[HISS] trigonal Ti5TaN6 (P-3m1): unit cell volume (Z = 1) = 113.1 Å³
[r2SCAN meta-GGA] LaMgSi (P4/nmm): cell volume V = 146.3 Å³, number of atoms in the cell = 6
[GGA-PBEsol] tetragonal La4MnFeCo2Si4 (I-42m): cell volume V (Z = 2) = 460.0 Å³
[GGA-PBEsol] AgCNS (C2/c): unit cell volume (32 atoms) = 555.1 Å³, volume per atom = 17.35 Å³
[GGA-PBEsol] tetragonal LuS2 (P4/nmm): cell volume V = 108.4 Å³, number of formula units Z = 2, volume per atom = 18.06 Å³
[r2SCAN meta-GGA] hexagonal LuAuSi (P-6m2): unit-cell volume (9 atoms) = 175.0 Å³
[r2SCAN+rVV10] rhombohedral Sr3As4O12I2 (R-3): cell volume (hexagonal axes, Z = 3) = 1083 Å³
[PET-OMat-S (machine-learned potential)] cubic MnCoNiZn (F-43m): conventional cell volume (16 atoms) = 188.3 Å³